Calculated properties

Calculations on Zr<sub>2</sub>OsSi<sub>2</sub> (space group P4/mbm) with r²SCAN yield a volume of 16.7 Å³ per atom.

With r²SCAN+rVV10 with HSE06 band edges, we obtain for pyrochlore Gd<sub>2</sub>Ti<sub>2</sub>O<sub>7</sub>(110) on a cubic ZrO<sub>2</sub>(110) substrate (remark: 4f levels left out) a valence offset (film less substrate) of -0.562 eV and a conduction offset (film less substrate) of -1.07 eV.